* EuSeO4 (Cmcm): r2SCAN plasma frequency 0.70 eV, rms Fermi velocity 1.19 ×10⁵ m/s, resistivity times mean free path 242 ×10⁻¹⁶ Ω m², lowest plasma frequency 0.69 eV, highest plasma frequency 0.71 eV, resistivity times mean free path along best axis 239 ×10⁻¹⁶ Ω m²
* CuNi4InSe8 (F-43m): r2SCAN plasma frequency 2.52 eV, rms Fermi velocity 3.70 ×10⁵ m/s, resistivity times mean free path 29.9 ×10⁻¹⁶ Ω m², spin polarisation of current 100 %
* NiPt8 (I4/mmm): r2SCAN plasma frequency 7.03 eV, rms Fermi velocity 5.68 ×10⁵ m/s, resistivity times mean free path 6.23 ×10⁻¹⁶ Ω m², lowest plasma frequency 6.29 eV, highest plasma frequency 8.31 eV, resistivity times mean free path along best axis 4.25 ×10⁻¹⁶ Ω m²
* monoclinic Ba2Pd6Bi (C2/m, #12): r2SCAN plasma frequency 3.44 eV, rms Fermi velocity 4.14 ×10⁵ m/s, resistivity times mean free path 19.0 ×10⁻¹⁶ Ω m², lowest plasma frequency 2.83 eV, highest plasma frequency 4.40 eV, resistivity times mean free path along best axis 12.3 ×10⁻¹⁶ Ω m²
* rhombohedral Ag6SbF12 (R-3, #148): r2SCAN plasma frequency 0.46 eV, rms Fermi velocity 0.64 ×10⁵ m/s, resistivity times mean free path 158 ×10⁻¹⁶ Ω m², lowest plasma frequency 0.32 eV, highest plasma frequency 0.51 eV, resistivity times mean free path along best axis 128 ×10⁻¹⁶ Ω m²
* monoclinic Ta3Ga7 (C2/m, #12): r2SCAN plasma frequency 3.19 eV, rms Fermi velocity 4.43 ×10⁵ m/s, resistivity times mean free path 23.7 ×10⁻¹⁶ Ω m², lowest plasma frequency 2.85 eV, highest plasma frequency 3.62 eV, resistivity times mean free path along best axis 19.7 ×10⁻¹⁶ Ω m²
* rhombohedral CaY2Ag2Al7 (R-3m, #166): r2SCAN plasma frequency 3.99 eV, rms Fermi velocity 5.49 ×10⁵ m/s, resistivity times mean free path 18.3 ×10⁻¹⁶ Ω m², lowest plasma frequency 3.40 eV, highest plasma frequency 4.26 eV, resistivity times mean free path along best axis 15.5 ×10⁻¹⁶ Ω m²
* tetragonal Y5InGe2 (I4/mcm, #140): r2SCAN plasma frequency 1.92 eV, rms Fermi velocity 2.77 ×10⁵ m/s, resistivity times mean free path 39.3 ×10⁻¹⁶ Ω m², lowest plasma frequency 1.61 eV, highest plasma frequency 2.06 eV, resistivity times mean free path along best axis 35.2 ×10⁻¹⁶ Ω m²
* monoclinic La2Mg2Ru (C2/c, #15): r2SCAN plasma frequency 2.72 eV, rms Fermi velocity 2.87 ×10⁵ m/s, resistivity times mean free path 20.8 ×10⁻¹⁶ Ω m², lowest plasma frequency 2.24 eV, highest plasma frequency 3.21 eV, resistivity times mean free path along best axis 15.2 ×10⁻¹⁶ Ω m²
* tetragonal Ca2NbPt3Ge4 (P-4m2, #115): r2SCAN plasma frequency 3.34 eV, rms Fermi velocity 4.56 ×10⁵ m/s, resistivity times mean free path 23.0 ×10⁻¹⁶ Ω m², lowest plasma frequency 1.11 eV, highest plasma frequency 4.02 eV, resistivity times mean free path along best axis 16.3 ×10⁻¹⁶ Ω m²
* Zr4CoAg (P4/mcc): r2SCAN plasma frequency 2.03 eV, rms Fermi velocity 1.87 ×10⁵ m/s, resistivity times mean free path 24.5 ×10⁻¹⁶ Ω m², lowest plasma frequency 2.00 eV, highest plasma frequency 2.08 eV, resistivity times mean free path along best axis 23.6 ×10⁻¹⁶ Ω m²
* trigonal MoMnAlC (P-3m1, #164): r2SCAN plasma frequency 3.72 eV, rms Fermi velocity 4.45 ×10⁵ m/s, resistivity times mean free path 18.1 ×10⁻¹⁶ Ω m², lowest plasma frequency 0.75 eV, highest plasma frequency 4.53 eV, resistivity times mean free path along best axis 12.3 ×10⁻¹⁶ Ω m²
* MgMnRuGa (F-43m): r2SCAN plasma frequency 4.34 eV, rms Fermi velocity 6.09 ×10⁵ m/s, resistivity times mean free path 16.2 ×10⁻¹⁶ Ω m²
* tetragonal Ni8Pd (I4/mmm, #139): r2SCAN plasma frequency 6.56 eV, rms Fermi velocity 3.96 ×10⁵ m/s, resistivity times mean free path 6.15 ×10⁻¹⁶ Ω m², lowest plasma frequency 6.31 eV, highest plasma frequency 6.68 eV, resistivity times mean free path along best axis 6.04 ×10⁻¹⁶ Ω m²
* rhombohedral Ni3Rh3S8 (R-3m, #166): r2SCAN plasma frequency 1.86 eV, rms Fermi velocity 2.07 ×10⁵ m/s, resistivity times mean free path 32.6 ×10⁻¹⁶ Ω m², lowest plasma frequency 1.81 eV, highest plasma frequency 1.88 eV, resistivity times mean free path along best axis 31.4 ×10⁻¹⁶ Ω m²
* tetragonal Nb8Co2RhSb4 (I-42m, #121): r2SCAN plasma frequency 1.89 eV, rms Fermi velocity 1.86 ×10⁵ m/s, resistivity times mean free path 28.5 ×10⁻¹⁶ Ω m², lowest plasma frequency 1.80 eV, highest plasma frequency 2.06 eV, resistivity times mean free path along best axis 22.7 ×10⁻¹⁶ Ω m²
* trigonal Gd2SbI2 (P-3m1, #164): r2SCAN+rVV10 plasma frequency 2.81 eV, rms Fermi velocity 5.55 ×10⁵ m/s, resistivity times mean free path 34.9 ×10⁻¹⁶ Ω m², lowest plasma frequency 0.57 eV, highest plasma frequency 3.42 eV, resistivity times mean free path along best axis 23.6 ×10⁻¹⁶ Ω m²
* tetragonal V4FeNi5 (P4/mmm, #123): r2SCAN plasma frequency 4.67 eV, rms Fermi velocity 3.61 ×10⁵ m/s, resistivity times mean free path 9.10 ×10⁻¹⁶ Ω m², lowest plasma frequency 2.44 eV, highest plasma frequency 5.46 eV, resistivity times mean free path along best axis 6.90 ×10⁻¹⁶ Ω m²
* orthorhombic Y5Rh5Ga (Cmcm, #63): r2SCAN plasma frequency 2.56 eV, rms Fermi velocity 3.20 ×10⁵ m/s, resistivity times mean free path 26.3 ×10⁻¹⁶ Ω m², lowest plasma frequency 1.88 eV, highest plasma frequency 3.22 eV, resistivity times mean free path along best axis 17.4 ×10⁻¹⁶ Ω m²
* monoclinic NiInSe2 (Cc, #9): r2SCAN plasma frequency 0.60 eV, rms Fermi velocity 1.56 ×10⁵ m/s, resistivity times mean free path 259 ×10⁻¹⁶ Ω m², lowest plasma frequency 0.52 eV, highest plasma frequency 0.68 eV, resistivity times mean free path along best axis 223 ×10⁻¹⁶ Ω m²
* tetragonal HfZrTiZn (P4mm, #99): r2SCAN plasma frequency 3.74 eV, rms Fermi velocity 3.28 ×10⁵ m/s, resistivity times mean free path 12.4 ×10⁻¹⁶ Ω m², lowest plasma frequency 2.76 eV, highest plasma frequency 4.14 eV, resistivity times mean free path along best axis 10.2 ×10⁻¹⁶ Ω m²
* tetragonal MgGaSn (I4mm, #107): r2SCAN plasma frequency 9.41 eV, rms Fermi velocity 13.6 ×10⁵ m/s, resistivity times mean free path 7.91 ×10⁻¹⁶ Ω m², lowest plasma frequency 8.29 eV, highest plasma frequency 9.92 eV, resistivity times mean free path along best axis 7.24 ×10⁻¹⁶ Ω m²
* triclinic Cu9Se8 (P1, #1): r2SCAN plasma frequency 4.26 eV, rms Fermi velocity 4.24 ×10⁵ m/s, resistivity times mean free path 12.2 ×10⁻¹⁶ Ω m², lowest plasma frequency 3.36 eV, highest plasma frequency 4.64 eV, resistivity times mean free path along best axis 10.2 ×10⁻¹⁶ Ω m²
* monoclinic Tl2Te2Se3 (C2/m, #12): r2SCAN+rVV10 plasma frequency 4.02 eV, rms Fermi velocity 8.02 ×10⁵ m/s, resistivity times mean free path 26.1 ×10⁻¹⁶ Ω m², lowest plasma frequency 0.93 eV, highest plasma frequency 5.63 eV, resistivity times mean free path along best axis 14.4 ×10⁻¹⁶ Ω m²
* Am (Fm-3m): r2SCAN plasma frequency 2.49 eV, rms Fermi velocity 2.87 ×10⁵ m/s, resistivity times mean free path 23.4 ×10⁻¹⁶ Ω m²
* monoclinic La6GeP2Te3 (C2/m, #12): r2SCAN+rVV10 plasma frequency 3.16 eV, rms Fermi velocity 5.54 ×10⁵ m/s, resistivity times mean free path 28.3 ×10⁻¹⁶ Ω m², lowest plasma frequency 2.69 eV, highest plasma frequency 3.46 eV, resistivity times mean free path along best axis 24.1 ×10⁻¹⁶ Ω m²
* tetragonal MgIn19 (P4/mmm, #123): r2SCAN plasma frequency 8.06 eV, rms Fermi velocity 12.4 ×10⁵ m/s, resistivity times mean free path 10.0 ×10⁻¹⁶ Ω m², lowest plasma frequency 7.54 eV, highest plasma frequency 8.30 eV, resistivity times mean free path along best axis 9.50 ×10⁻¹⁶ Ω m²
* Ru2VGe (P4/mmm): r2SCAN plasma frequency 2.07 eV, rms Fermi velocity 2.58 ×10⁵ m/s, resistivity times mean free path 31.9 ×10⁻¹⁶ Ω m², lowest plasma frequency 1.92 eV, highest plasma frequency 2.35 eV, resistivity times mean free path along best axis 26.5 ×10⁻¹⁶ Ω m²
* orthorhombic Ba4AuSe3 (Pmmm, #47): r2SCAN+rVV10 plasma frequency 1.98 eV, rms Fermi velocity 3.26 ×10⁵ m/s, resistivity times mean free path 43.9 ×10⁻¹⁶ Ω m², lowest plasma frequency 1.72 eV, highest plasma frequency 2.13 eV, resistivity times mean free path along best axis 36.7 ×10⁻¹⁶ Ω m²
* Ni5Pt6In (P2/m): r2SCAN plasma frequency 4.92 eV, rms Fermi velocity 3.95 ×10⁵ m/s, resistivity times mean free path 11.6 ×10⁻¹⁶ Ω m², lowest plasma frequency 4.52 eV, highest plasma frequency 5.24 eV, resistivity times mean free path along best axis 10.6 ×10⁻¹⁶ Ω m²
* monoclinic Ba3In2Al2 (C2/m, #12): r2SCAN plasma frequency 2.33 eV, rms Fermi velocity 3.80 ×10⁵ m/s, resistivity times mean free path 36.6 ×10⁻¹⁶ Ω m², lowest plasma frequency 1.06 eV, highest plasma frequency 3.49 eV, resistivity times mean free path along best axis 17.2 ×10⁻¹⁶ Ω m²
* PdSnTe4 (P2/m): r2SCAN+rVV10 plasma frequency 4.50 eV, rms Fermi velocity 7.20 ×10⁵ m/s, resistivity times mean free path 18.2 ×10⁻¹⁶ Ω m², lowest plasma frequency 4.15 eV, highest plasma frequency 5.11 eV, resistivity times mean free path along best axis 14.2 ×10⁻¹⁶ Ω m²